First-principles data

Crystal & Symmetry & Method & Remark & Result \\
\hline
Fe₅Ru & Cmmm, No. 65 & DFT (r2SCAN) & another spin order may be lower & magnetic moment 14.50 μB per formula unit \\
VCuI2F & P2/m & DFT (r2SCAN) & - & total magnetic moment 0.00 μB per formula unit \\
L12 Ni₃Pt & - & revPBE & - & magnetic moment 2.54 μB per formula unit \\
Fe₂AsSe₃ & Pm, No. 6 & DFT (r2SCAN) & - & total spin moment per formula unit 0.00 μB \\
millerite (nickel(II) sulfide) & R3m, No. 160 & OFR2 & - & total magnetic moment 0.00 μB per formula unit \\
NiRh2Ir & C2/m & DFT (r2SCAN) & - & magnetic moment 0.00 μB/formula unit \\
SiAsS & P-1 & vdW-DF3-opt2 & - & total spin moment per formula unit 0.00 μB \\
PbSiF₆ (lead fluorosilicate) & R3̄m, No. 166 & r2SCAN+rVV10 & - & total spin moment 0.00 μB/formula unit \\
CsHgBr3 & Pm-3m & DFT (r2SCAN) & - & total spin moment 0.00 μB per formula unit \\
Ba₄Y₃AgAl₄O₁₅ & P3m1, No. 156 & DFT (r2SCAN) & - & total magnetic moment 0.00 μB per formula unit \\
HfNiBC & Pm & DFT (r2SCAN) & - & net moment per formula unit 0.00 μB \\
CdMn₄Se₅ & I4̄, No. 82 & r2SCAN+rVV10 & - & net magnetic moment 0.00 μB/formula unit \\
Ca₆BiAsN₂ & P4/mmm, No. 123 & r2SCAN+rVV10 & - & total spin moment 0.00 μB/formula unit \\
MgCd₂CuO₄ & Cmmm, No. 65 & SOGGA & another spin order may be lower & magnetic moment 0.99 μB per formula unit \\
Nb₇B₄C₄ & Immm, No. 71 & r2SCAN+rVV10 & - & total spin moment per formula unit 0.00 μB \\
Ca2RuGe2 & C2/m & r2SCAN+rVV10 & - & magnetic moment per formula unit 0.00 μB \\
Cu3ScSe3 & R-3 & hybrid DFT (HSE06) & - & magnetic moment 0.00 μB/formula unit \\
Cu₅(BO₃)Se & R32, No. 155 & r2SCAN+rVV10 & the magnetic order is undecided & total magnetic moment per formula unit 1.21 μB \\
Li₄MnTe₃O₁₂ & P2, No. 3 & PBE+U & another spin order may be lower & magnetic moment 3.0 μB/formula unit \\
Cr₃Fe₃Sn₂ & P6̄m2, No. 187 & DFT-PBE & another spin order may be lower & net magnetic moment 7.17 μB per formula unit \\
KTaS3 & P21 & r2SCAN+rVV10 & - & total spin moment per formula unit 0.00 μB \\
Sr2Ni2O5 & Pbam & DFT (r2SCAN) & - & magnetic moment 2.19 μB/formula unit \\
K3Co2F7 & I4/mmm & DFT (r2SCAN) & - & net moment 0.00 μB/formula unit \\
MgPd₂Zn & P4/mmm, No. 123 & DFT (r2SCAN) & - & magnetic moment 0.00 μB per formula unit \\
Ca2MnGe2O8 & P4bm & PBE+U & - & magnetic moment per formula unit 0.00 μB \\
NbPo3 & Cmcm & r2SCAN+rVV10 & - & total spin moment 0.00 μB per formula unit \\
MgCd₃Se₄ & P4̄3m, No. 215 & r2SCAN+rVV10 & - & total magnetic moment per formula unit 0.00 μB \\
Y₂PBr₂ & P3̄m1, No. 164 & vdW-DF3-opt2 & - & magnetic moment 0.00 μB/formula unit \\
La₂Co₁₂As₇ & P6̄, No. 174 & DFT-PBE & - & total spin moment 6.68 μB per formula unit \\
Ti4Cr2Ge5 & Ibam & DFT (r2SCAN) & - & net magnetic moment 0.00 μB per formula unit \\
Fe₆BSi₂ & P6̄2m, No. 189 & DFT (r2SCAN) & - & total spin moment 13.39 μB/formula unit \\
Fe₅Ir₇ & Cmmm, No. 65 & optB88-vdW & not the ground state & net moment per formula unit 11.85 μB \\